Mo46Ni27W27 glass | r2SCAN (remark: a learned potential made the glass) | DOS at the Fermi level: 0.83 per eV per atom | bare Sommerfeld coefficient: 2.4 ×10⁻⁴ k_B/K per atom
amorphous Ta60Si20N20 | r2SCAN (remark: a learned potential made the glass; some cells are partly ordered) | DOS at the Fermi level: 0.42 per eV per atom | bare Sommerfeld coefficient: 1.19 ×10⁻⁴ k_B/K per atom
Ni50B35Ta15 glass | r2SCAN (remark: a learned potential made the glass) | DOS at the Fermi level: 0.49 per eV per atom | bare Sommerfeld coefficient: 1.4 ×10⁻⁴ k_B/K per atom
W79B21 glass | r2SCAN (remark: a learned potential made the glass) | DOS at the Fermi level: 0.51 per eV per atom | bare Sommerfeld coefficient: 1.4 ×10⁻⁴ k_B/K per atom
Zr64Cu36 glass | r2SCAN (remark: a learned potential made the glass) | DOS at the Fermi level: 0.91 per eV per atom | bare Sommerfeld coefficient: 2.5 ×10⁻⁴ k_B/K per atom
amorphous Ca68Zr20B7Mg5 | r2SCAN (remark: a learned potential made the glass; the alloy has partly unmixed) | DOS at the Fermi level: 1.1 per eV per atom | bare Sommerfeld coefficient: 3.0 ×10⁻⁴ k_B/K per atom
Ta50Al50 glass | r2SCAN (remark: a learned potential made the glass; some cells are partly ordered) | DOS at the Fermi level: 0.49 per eV per atom | bare Sommerfeld coefficient: 1.4 ×10⁻⁴ k_B/K per atom
amorphous Mo54B40P6 | r2SCAN (remark: a learned potential made the glass) | DOS at the Fermi level: 0.47 per eV per atom | bare Sommerfeld coefficient: 1.3 ×10⁻⁴ k_B/K per atom